Q: What does AM05 give for rhombohedral NaTaF6 (R-3m, No. 166) (remark: doubtful: it includes the strain energy of another functional's geometry)?
A: The formation energy from the elements is -3.09 eV atom⁻¹.

Task: estimate the r2SCAN result for electron self-trapping in kesterite Cu2ZnSnS4 (remark: no self-trapped carrier was found).
Answer: trapping energy 0.00 eV

Task: estimate the r2SCAN with HSE06 band edges result for interstitial H in Sr2V2O7 (C2/m).
Answer: no. of unpaired electrons for defect charge +1 0.00, no. of unpaired electrons for defect charge 0 1 and no. of unpaired electrons for defect charge -1 0.00

Q: What does r2SCAN give for orthorhombic Sr2CaAlGe2 (Ibam, No. 72)?
A: The volume is 29.1 Å³ per atom.